Computed values

Ba3OSe2 in C2/c, at 300 K | r2SCAN+rVV10 | frequency below which heat is carried (50%): 25 cm-1 | frequency below which heat is carried (90%): 257 cm-1